Simulation summary

At the r2SCAN with HSE06 band edges level, Sn on Sb's site in La3Cu3Sb4 [I-43d] (in the growth that favours it most) shows a formation energy in the 0 charge state with the Fermi level at the valence band maximum of 1.01 eV and a formation energy in the -1 charge state with the Fermi level at the valence band maximum of 1.03 eV.
According to r2SCAN+rVV10 with HSE06 band edges, Cd on Rb's site in RbCdCl3 [Pnma] (in the growth that favours it most) has a formation energy in the +1 charge state with the Fermi level at the valence band maximum of -2.49 eV, a formation energy in the 0 charge state with the Fermi level at the valence band maximum of 1.17 eV and a formation energy in the -1 charge state with the Fermi level at the valence band maximum of 5.17 eV.
At the r2SCAN with HSE06 band edges level, interstitial Zn in Mg3ZnO4 [P4/mmm] (in the growth that favours it most) (remark: further charges may be stable) shows a formation energy in the +1 charge state with the Fermi level at the valence band maximum of 4.61 eV and a formation energy in the 0 charge state with the Fermi level at the valence band maximum of 8.60 eV.
At the r2SCAN with HSE06 band edges level, a missing magnesium atom ($\mathrm{V_{Mg}}$) in dolomite CaMg(CO$_3$)$_2$ (in the growth that favours it most) (remark: further charges may be stable) shows a formation energy in the -1 charge state with the Fermi level at the valence band maximum of 5.01 eV and a formation energy in the -2 charge state with the Fermi level at the valence band maximum of 7.64 eV.